## triclinic La₂AgPdO₆ (No. 2)
r²SCAN results
μ0M: 0.086 T

## Na2CaSnTe4 (P2/m)
r²SCAN+rVV10 results
nearest-neighbour bond length d(Sn–Te): 2.96 angstrom
nearest-neighbour bond length d(Ca–Te): 3.13 angstrom
nearest-neighbour bond length d(Na–Te): 3.15 angstrom

## AlCr4Se8 (F-43m)
HSE results
calculated band-gap energy: 0.00 eV

## tetragonal Hf₂MoRu (No. 123)
PBEsol+DMFT results
maximum long-time d-shell magnetic moment in the paramagnetic phase: 0.209 Bohr magnetons
largest instantaneous d-electron local moment: 1.776 Bohr magnetons
m*/m_band: 1.110